First-principles data

According to GGA-PBEsol, Pt₂Si (diplatinum silicide) in P6₃/mmc has a unit cell volume (Z = 2) of 87.35 Å³.

At the GGA-PBEsol level, AlSc₃N₄ in I4/mmm shows a unit cell volume (16 atoms) of 169.3 Å³.

According to HISS, Ag₃Pd₅ in Cmmm has a unit cell volume of 254.4 Å³, a number of atoms in the cell of 16 and a volume per atom of 15.90 Å³.

According to r2SCAN+rVV10, SnZn₅S₆ in C2/m has a unit cell volume of 983.5 Å³ and a number of formula units Z of 4.

At the r²SCAN level, Cu₂MgSiS₄ in I4̄2m shows a unit cell volume of 299.3 Å³, a number of formula units Z of 2 and a volume per atom of 18.71 Å³.

At the Stillinger-Weber (force field) level, Zn₃Hg₃Se₃STe₂ in Cm shows a unit cell volume (Z = 2) of 640.7 Å³.

At the GGA-PBEsol level, Al₂LuLaO₆ in Imm2 shows a unit cell volume (20 atoms) of 208.2 Å³ and a volume per atom of 10.41 Å³.

At the GGA-PBEsol level, Ni₂LaSrSb₂ in P3̄m1 shows a unit cell volume of 142.6 Å³ and a number of atoms in the cell of 6.

At the r²SCAN level, monoclinic strontium metaniobate shows a unit cell volume of 477.4 Å³, a number of formula units Z of 4 and a volume per atom of 13.26 Å³.

According to PET-OMAD-S+D3(BJ) (machine-learned potential), sphalerite zinc(II) selenide has a unit cell volume of 173.3 Å³ and a number of formula units Z of 4.

At the r²SCAN level, rock-salt silver(I) bromide shows a unit cell volume (8 atoms) of 193.4 Å³.

At the r2SCAN+rVV10 level, CrKP₂Se₅S₂ in C2 shows a unit cell volume of 577.5 Å³ and a number of formula units Z of 2.

At the r2SCAN+U level, PtNiLi₂O₄ in Imma shows a unit cell volume of 300.5 Å³ and a number of formula units Z of 4.

At the r2SCAN+rVV10 level, AuK₄I₃ in Cmmm shows a unit cell volume of 660.0 Å³, a number of atoms in the cell of 16 and a volume per atom of 41.25 Å³.

At the GGA-PBEsol level, Cu₆Ag₆Ru₃Co in Pm shows a unit cell volume of 219.9 Å³ and a number of formula units Z of 1.

According to GFN1-xTB (tight binding), RhCu6 in R-3m has a unit cell volume (hexagonal axes, Z = 3) of 292.2 Å³ and a volume per atom of 13.91 Å³.

According to r²SCAN, Ca₂MgC₃O₉ in C222₁ has a unit cell volume of 697.2 Å³ and a number of formula units Z of 4.

At the GGA-PBEsol level, Zn₂AgCu₂Ca in P3̄m1 shows a unit cell volume (6 atoms) of 100.9 Å³.

According to r²SCAN, AlMgSiAs₃ in C222₁ has a unit cell volume of 556.3 Å³, a number of atoms in the cell of 24 and a volume per atom of 23.18 Å³.

At the GGA-PBEsol level, PbSn₅O₈ in P2/m shows a unit cell volume (14 atoms) of 227.6 Å³ and a volume per atom of 16.26 Å³.

According to r²SCAN, A15 Mo₃Ge in Pm3̄n has a unit cell volume (8 atoms) of 120.0 Å³ and a volume per atom of 15.00 Å³.

At the GGA-PBEsol level, In2Al2AsSb3 in P-4m2 shows a unit cell volume of 241.6 Å³, a number of formula units Z of 1 and a volume per atom of 30.20 Å³.

At the GGA-PBE level, AlLa₃ in P4/mmm shows a unit cell volume of 129.2 Å³ and a number of atoms in the cell of 4.

At the r²SCAN level, GeZrSnO₆ in Cm shows a unit cell volume of 219.1 Å³, a number of atoms in the cell of 18 and a volume per atom of 12.17 Å³.

At the r²SCAN level, Rh2CoGa in Fm-3m shows a unit cell volume (Z = 4) of 209.6 Å³ and a volume per atom of 13.10 Å³.

At the r2SCAN+rVV10 level, brucite (magnesium dihydroxide) shows a unit cell volume of 39.25 Å³ and a number of atoms in the cell of 5.

According to GGA-PBEsol, Sn₄Sr₃BaO₁₂ in Pmm2 has a unit cell volume (20 atoms) of 270.6 Å³ and a volume per atom of 13.53 Å³.

According to GGA-PBE, AlGaSb₂ in P3m1 has a unit cell volume of 121.4 Å³, a number of formula units Z of 1 and a volume per atom of 30.34 Å³.

According to r²SCAN, Zn₃Cs₂S₄ in Ibam has a unit cell volume of 926.6 Å³ and a number of formula units Z of 4.

According to r²SCAN, AuCuSr₄As₂ in P4/mmm has a unit cell volume of 217.7 Å³ and a number of formula units Z of 1.

At the MACE-MPA-0 (machine-learned potential) level, In2AlAs3 in P3m1 shows a unit cell volume of 164.4 Å³, a number of atoms in the cell of 6 and a volume per atom of 27.40 Å³.

At the MACE-MPA-0 (machine-learned potential) level, ZnPtO3 in Cmmm shows a unit cell volume of 229.3 Å³ and a number of formula units Z of 4.